DFT results

* Ba4Co (No. 43): MACE-MPA-0 (machine-learned potential) unit cell volume (40 atoms) 2061 Å³, volume per atom 51.52 Å³
* NbMoSe3Te (P3m1): LDA cell volume V 127.0 Å³, number of atoms in the cell 6
* KTlGe (No. 187): MACE-MPA-0 (machine-learned potential) volume of the unit cell 104.6 Å³, number of atoms in the cell 3, volume per atom 34.88 Å³
* HgZn4Te5 (I-4): HSE06 unit cell volume 603.2 Å³, number of formula units Z 2, volume per atom 30.16 Å³
* antifluorite Li2O: rev-vdW-DF2 cell volume V (Z = 4) 97.56 Å³
* Pt5TlP (P4/mmm): r²SCAN volume of the unit cell (Z = 1) 112.8 Å³
* Co4NiCu (No. 156): MACE-MPA-0 (machine-learned potential) conventional cell volume (6 atoms) 66.42 Å³
* K2CaMg5Sn4Sb6O30 (No. 143): r2SCAN+rVV10 unit cell volume 595.2 Å³, number of atoms in the cell 48